Calculated properties

ordered Mg0.125Zn0.875Se (F-43m, no. 216) by r2SCAN shifted to the HSE06 gap -> α_direct at λ = 589 nm 0.00 per μm, ideal PCE at 0.5 μm absorber thickness (direct transitions only) 11.8 %
P2 Pb3 S8 (P2_13, no. 198) by r2SCAN shifted to the HSE06 gap + SOC -> α_direct at λ = 589 nm 0.00 per μm, ideal PCE at 0.5 μm absorber thickness (direct transitions only) 9.9 %
K2 S3 Sn2 (I2_13, no. 199) by r2SCAN+rVV10 shifted to the HSE06 gap -> α_direct at λ = 589 nm 11 per μm, ideal PCE at 0.5 μm absorber thickness (direct transitions only) 28.3 %
Mn1 Te4 Y2 (Fd-3m, no. 227) by r2SCAN+rVV10 shifted to the HSE06 gap -> α_direct at λ = 589 nm 0.48 per μm, ideal PCE at 0.5 μm absorber thickness (direct transitions only) 12.2 %
PtSnTe (P213) by r2SCAN shifted to the HSE06 gap + SOC -> α_direct at λ = 589 nm 54 per μm, ideal PCE at 0.5 μm absorber thickness (direct transitions only) 3.4 %
In8 O8 Pt1 (Fm-3m, no. 225) by r2SCAN shifted to the HSE06 gap -> α_direct at λ = 589 nm 4.8 per μm, ideal PCE at 0.5 μm absorber thickness (direct transitions only) 26.7 %
Sr4P2Te (Fd-3m) by r2SCAN+rVV10 shifted to the HSE06 gap -> α_direct at λ = 589 nm 0.00 per μm, ideal PCE at 0.5 μm absorber thickness (direct transitions only) 5.9 %
Cu6 Gd1 Na1 O8 (Pm-3, no. 200) by r2SCAN shifted to the HSE06 gap -> α_direct at λ = 589 nm 0.00 per μm, ideal PCE at 0.5 μm absorber thickness (direct transitions only) 9.5 %
Ca3BiP (Pm-3m) by r2SCAN shifted to the HSE06 gap + SOC -> α_direct at λ = 589 nm 28 per μm, ideal PCE at 0.5 μm absorber thickness (direct transitions only) 2.2 %
antifluorite sodium polonide by r2SCAN+rVV10 shifted to the HSE06 gap -> α_direct at λ = 589 nm 2.8 per μm, ideal PCE at 0.5 μm absorber thickness (direct transitions only) 22.1 %
kiddcreekite Cu6SnWS8 by r2SCAN shifted to the HSE06 gap -> α_direct at λ = 589 nm 4.5 per μm, ideal PCE at 0.5 μm absorber thickness (direct transitions only) 29.4 %
Mg1 O6 Po1 Ra2 (Fm-3m, no. 225) by r2SCAN shifted to the HSE06 gap -> α_direct at λ = 589 nm 1.5 per μm, ideal PCE at 0.5 μm absorber thickness (direct transitions only) 17.6 %
Fe1 Ge1 Hf1 Ru1 (F-43m, no. 216) by r2SCAN shifted to the HSE06 gap -> α_direct at λ = 589 nm 14 per μm, ideal PCE at 0.5 μm absorber thickness (direct transitions only) 32.0 %